1. Pt4NiHg (P4/mmm): HSEsol computed band-gap energy 0.00 eV
2. CdI2-type vanadium ditelluride, -4.5% equibiaxial strain in (0001): rVV10 lowest q = 0 optical phonon frequency ν_opt (minus sign if imaginary) 97.37 cm⁻¹
3. Al4SbAs3 (P-43m), interstitial As: HSE06 (remark: further charges may be stable) (1+/1-) charge transition level above the VBM 1.00 eV, (1+/1-) charge transition level below the CBM 0.36 eV
4. Ca2Au7Zn12 (P-3, trigonal): r²SCAN Ca 3d partial density of states at the Fermi level per eV per Ca atom 0.41, Au 5d partial density of states at the Fermi level per eV per Au atom 0.049, Zn 3d partial density of states at the Fermi level per eV per Zn atom 0.005
5. Mg6SSe2Te3 (Pm, monoclinic), -2.4% equibiaxial strain in (100): r²SCAN computed minimum direct band gap 2.502 eV
6. Mg2Al2S5 (C2/m): HSE06+D3(BJ) computed band-gap energy 2.96 eV
7. cubic Cs2PtCl6 (110) with a face-centered cubic Au (110) overlayer: r²SCAN+rVV10 closest atomic contact across the interface 2.49 Å, dipole-induced potential shift at the interface -0.200 eV
8. YAu2Ga (R-3m, rhombohedral): r²SCAN Drude plasma energy ħΩ_p 6.64 eV, Fermi-surface rms average of vF 9.55 ×10⁵ m/s, figure of merit ρ0λ 11.0 ×10⁻¹⁶ Ω m², minimum plasma frequency 5.43 eV, largest principal plasma frequency 7.16 eV, resistivity × MFP along the best axis 9.79 ×10⁻¹⁶ Ω m²
9. V2CrCo9 (P4/mmm): PBEsol formation energy from the elements -0.15 eV per atom
10. h-YMO (P6_3cm, hexagonal), T = 300 K: r²SCAN+U size of cubic forces relative to harmonic forces in per cent for classical thermal motion 15, four-phonon percentage of the total scattering rate of heat-carrying phonons 4, off-diagonal contribution to lattice thermal conductivity in percent 7
11. cubic HfO2 (110) with a cubic Ni3Ge (110) overlayer: r²SCAN+rVV10 closest atomic contact across the interface 1.91 Å, dipole-induced potential shift at the interface 1.08 eV
12. CsKTe (P4_2/mmc, tetragonal): r²SCAN lowest q = 0 optical phonon frequency ν_opt (minus sign if imaginary) 37.87 cm⁻¹